Cu<sub>8</sub>SF<sub>6</sub> (R-3) by PBEsol -> volume of the conventional unit cell (hexagonal axes) 529.8 Å³, number of atoms in the cell 45
NbCoNiAl (P-43m) by SevenNet-l3i5 (machine-learned potential) -> unit-cell volume 213.2 Å³, number of atoms in the cell 16
LiGaS<sub>2</sub> (lithium thiogallate) (Pca2<sub>1</sub>) by PET-OMAD-S+D3(BJ) (machine-learned potential) -> volume of the unit cell 307.4 Å³, number of formula units Z 4, volume per atom 19.21 Å³
Cu2CoSiTe4 (I-42m) by r2SCAN -> unit cell volume (16 atoms) 414.4 Å³